| formula | symmetry | theory | result |
|---|---|---|---|
| CaZnO2 | R3m | r2SCAN+rVV10 | cell volume V (hexagonal axes) 174.2 Å³; number of atoms in the cell 12 |
| TaV2C | C2221 | r2SCAN | cell volume V (16 atoms) 205.1 Å³; volume per atom 12.82 Å³ |
| Nb6AlSn | Pm-3 | SevenNet-l3i5 (machine-learned potential) | cell volume V (Z = 1) 146.7 Å³; volume per atom 18.34 Å³ |
| antifluorite rubidium sulfide | Fm-3m | r2SCAN | cell volume V (Z = 4) 466.7 Å³ |
| KZr3O2N2 | P6_3mc | r2SCAN | cell volume V (16 atoms) 209.8 Å³ |
| RbHBrI | Pm | MS0 | cell volume V (Z = 1) 174.4 Å³; volume per atom 43.61 Å³ |
| EuMgBi2 | I4/mmm | PBEsol | cell volume V 460.3 Å³; number of formula units Z 4 |
| ScMgPtTl | F-43m | r2SCAN | cell volume V 298.4 Å³; number of formula units Z 4; volume per atom 18.65 Å³ |